First-principles data

* Ba4SrAu2O8 (I4/mmm), neutral H_i defect, pure-element reservoirs, 60-atom supercell: HSE (remark: doubtful: it includes the strain energy of another functional's geometry) E_form 2.31 eV
* HfSb (P2_13), neutral V_Hf defect, hafnium-rich environment: r²SCAN E_form 2.20 eV